Crystal & Symmetry & Functional & Result \\
\hline
CuPdCa3 & #11 & r²SCAN & energy above hull 23 meV/atom; cohesive energy 3.20 eV/atom; states at Fermi level 0.44 per eV per atom; unenhanced Sommerfeld coefficient 5.25 mJ/(mol K²); density 3.71 g/cm³ \\
MgLa6Ge2 & #71 & r²SCAN & energy above hull 60 meV/atom; cohesive energy 4.16 eV/atom; states at Fermi level 0.83 per eV per atom; unenhanced Sommerfeld coefficient 17.55 mJ/(mol K²); density 5.69 g/cm³ \\
Nb5Se2 & #139 & r2SCAN+rVV10 & energy above hull 14 meV/atom; cohesive energy 6.14 eV/atom; states at Fermi level 0.62 per eV per atom; unenhanced Sommerfeld coefficient 10.22 mJ/(mol K²); density 7.83 g/cm³ \\
In4Pd2Tm5 & #55 & r²SCAN & energy above hull 0.0 meV/atom; states at Fermi level 0.53 per eV per atom; unenhanced Sommerfeld coefficient 13.8 mJ/(mol K²); density 9.85 g/cm³ \\
Ga2Fe2CaC & #123 & r²SCAN & energy above hull 168 meV/atom; cohesive energy 4.26 eV/atom; states at Fermi level 0.28 per eV per atom; unenhanced Sommerfeld coefficient 4.02 mJ/(mol K²); density 5.85 g/cm³ \\
Mo5W3 & #229 & r²SCAN & energy above hull 6 meV/atom; cohesive energy 6.51 eV/atom; states at Fermi level 0.47 per eV per atom; unenhanced Sommerfeld coefficient 8.80 mJ/(mol K²); density 13.6 g/cm³; formation energy with spin-orbit coupling 0.005 eV/atom \\
Ta2CSe2 & #166 & r2SCAN+rVV10 & energy above hull 0.0 meV/atom; cohesive energy 6.87 eV/atom; states at Fermi level 0.18 per eV per atom; unenhanced Sommerfeld coefficient 2.10 mJ/(mol K²); density 10.16 g/cm³; formation energy with spin-orbit coupling -0.911 eV/atom \\
BaMg11Al & C2/m & r²SCAN & energy above hull 11 meV/atom; cohesive energy 1.94 eV/atom; states at Fermi level 0.40 per eV per atom; unenhanced Sommerfeld coefficient 12.2 mJ/(mol K²); density 2.24 g/cm³ \\
Sn2Co2La & #12 & r²SCAN & energy above hull 136 meV/atom; cohesive energy 4.28 eV/atom; states at Fermi level 0.52 per eV per atom; unenhanced Sommerfeld coefficient 6.10 mJ/(mol K²); density 7.78 g/cm³; formation energy with spin-orbit coupling -0.301 eV/atom \\
ZnCu3Ba2Ge4 & #115 & r²SCAN & energy above hull 71 meV/atom; cohesive energy 3.61 eV/atom; states at Fermi level 0.40 per eV per atom; unenhanced Sommerfeld coefficient 9.5 mJ/(mol K²); density 6.72 g/cm³ \\
Pd4Te3Se2 & #12 & r²SCAN & energy above hull 75 meV/atom; cohesive energy 3.43 eV/atom; states at Fermi level 0.42 per eV per atom; unenhanced Sommerfeld coefficient 8.91 mJ/(mol K²); density 8.28 g/cm³; formation energy with spin-orbit coupling -0.287 eV/atom \\
Y5Sc3 & P4mm & r²SCAN & energy above hull 81 meV/atom; cohesive energy 4.00 eV/atom; states at Fermi level 0.94 per eV per atom; unenhanced Sommerfeld coefficient 17.68 mJ/(mol K²); density 3.98 g/cm³ \\
Fe3MnW2 & #166 & r²SCAN & energy above hull 145 meV/atom; cohesive energy 5.38 eV/atom; states at Fermi level 0.76 per eV per atom; unenhanced Sommerfeld coefficient 10.74 mJ/(mol K²); density 12.72 g/cm³; formation energy with spin-orbit coupling 0.153 eV/atom \\
Mo9W2 & #12 & r²SCAN & energy above hull 2 meV/atom; cohesive energy 6.06 eV/atom; states at Fermi level 0.52 per eV per atom; unenhanced Sommerfeld coefficient 13.4 mJ/(mol K²); density 11.85 g/cm³; formation energy with spin-orbit coupling 0.003 eV/atom \\
U2Mn12P7 & P-6 & r²SCAN & energy above hull 0.0 meV/atom; cohesive energy 4.17 eV/atom; states at Fermi level 0.70 per eV per atom; unenhanced Sommerfeld coefficient 34.4 mJ/(mol K²); density 7.63 g/cm³; formation energy with spin-orbit coupling -0.683 eV/atom \\
CuPt4PdFe2 & #99 & r²SCAN & energy above hull 49 meV/atom; cohesive energy 5.25 eV/atom; states at Fermi level 0.72 per eV per atom; unenhanced Sommerfeld coefficient 13.68 mJ/(mol K²); density 15.63 g/cm³; formation energy with spin-orbit coupling -0.232 eV/atom \\
Ru4Rh3Pt2 & C2/m & r²SCAN & energy above hull 33 meV/atom; cohesive energy 5.87 eV/atom; states at Fermi level 0.94 per eV per atom; unenhanced Sommerfeld coefficient 19.98 mJ/(mol K²); density 14.59 g/cm³; formation energy with spin-orbit coupling 0.000 eV/atom \\
Au3Ag2S3 & #5 & r2SCAN+rVV10 & energy above hull 123 meV/atom; cohesive energy 3.36 eV/atom; states at Fermi level 0.49 per eV per atom; unenhanced Sommerfeld coefficient 9.36 mJ/(mol K²); density 8.55 g/cm³; formation energy with spin-orbit coupling 0.021 eV/atom \\
FeNi3 & P63/mmc & r²SCAN & energy above hull 21 meV/atom; cohesive energy 4.76 eV/atom; states at Fermi level 0.65 per eV per atom; unenhanced Sommerfeld coefficient 6.16 mJ/(mol K²); density 8.89 g/cm³ \\
La4NiAu3 & Pmm2 & r²SCAN & energy above hull 20 meV/atom; cohesive energy 4.55 eV/atom; states at Fermi level 0.82 per eV per atom; unenhanced Sommerfeld coefficient 15.52 mJ/(mol K²); density 9.39 g/cm³; formation energy with spin-orbit coupling -0.746 eV/atom \\
Au4Mg3Ge & #166 & r²SCAN & energy above hull 85 meV/atom; cohesive energy 3.24 eV/atom; states at Fermi level 0.29 per eV per atom; unenhanced Sommerfeld coefficient 5.36 mJ/(mol K²); density 10.98 g/cm³; formation energy with spin-orbit coupling -0.402 eV/atom \\
Al2Fe3V3 & #160 & r²SCAN & energy above hull 54 meV/atom; cohesive energy 4.61 eV/atom; states at Fermi level 0.03 per eV per atom; unenhanced Sommerfeld coefficient 0.48 mJ/(mol K²); density 6.43 g/cm³ \\
Al2Ag2Sr & #129 & r²SCAN & energy above hull 46 meV/atom; cohesive energy 3.20 eV/atom; states at Fermi level 0.46 per eV per atom; unenhanced Sommerfeld coefficient 5.35 mJ/(mol K²); density 5.40 g/cm³ \\
FeMn2B2 & #127 & r²SCAN & energy above hull 37 meV/atom; cohesive energy 5.04 eV/atom; states at Fermi level 0.52 per eV per atom; unenhanced Sommerfeld coefficient 6.15 mJ/(mol K²); density 6.96 g/cm³ \\
Ti2Mn6Ca7SrO22 & #1 & r2SCAN+U & energy above hull 82 meV/atom; states at Fermi level 0.04 per eV per atom; unenhanced Sommerfeld coefficient 3.8 mJ/(mol K²); density 4.35 g/cm³ \\
Ag9Mg3La2 & #21 & r²SCAN & energy above hull 0.0 meV/atom; cohesive energy 3.03 eV/atom; states at Fermi level 0.45 per eV per atom; unenhanced Sommerfeld coefficient 14.8 mJ/(mol K²); density 7.62 g/cm³ \\
PtIrWNb & #47 & r²SCAN & energy above hull 67 meV/atom; cohesive energy 7.27 eV/atom; states at Fermi level 0.44 per eV per atom; unenhanced Sommerfeld coefficient 4.16 mJ/(mol K²); density 17.82 g/cm³; formation energy with spin-orbit coupling -0.464 eV/atom \\
La8GeAs3Se4 & R-3m & r2SCAN+rVV10 & energy above hull 1 meV/atom; cohesive energy 5.63 eV/atom; states at Fermi level 0.36 per eV per atom; unenhanced Sommerfeld coefficient 13.4 mJ/(mol K²); density 6.17 g/cm³ \\
PtRh3W & #2 & r²SCAN & energy above hull 78 meV/atom; cohesive energy 6.18 eV/atom; states at Fermi level 0.97 per eV per atom; unenhanced Sommerfeld coefficient 11.40 mJ/(mol K²); density 15.88 g/cm³; formation energy with spin-orbit coupling -0.178 eV/atom \\
AlZnCa3 & #63 & r²SCAN & energy above hull 41 meV/atom; cohesive energy 2.46 eV/atom; states at Fermi level 0.58 per eV per atom; unenhanced Sommerfeld coefficient 6.85 mJ/(mol K²); density 2.46 g/cm³ \\
GaPtBiO6 & #163 & r²SCAN & energy above hull 87 meV/atom; cohesive energy 4.21 eV/atom; states at Fermi level 0.14 per eV per atom; unenhanced Sommerfeld coefficient 2.88 mJ/(mol K²); density 9.14 g/cm³; formation energy with spin-orbit coupling -1.079 eV/atom \\
Mg4Au5Al & P4/mmm & r²SCAN & energy above hull 25 meV/atom; cohesive energy 3.31 eV/atom; states at Fermi level 0.25 per eV per atom; unenhanced Sommerfeld coefficient 5.9 mJ/(mol K²); density 10.71 g/cm³; formation energy with spin-orbit coupling -0.564 eV/atom \\